First-principles data

| crystal | space group | method | remark | energy of H2O's fragments side by side in r2SCAN [eV] |
|---|---|---|---|---|
| rhombohedral Ti8C5 (01-12) | R-3m | r²SCAN | on the Ti2C side of (01−12), next to Ti | -3.49 |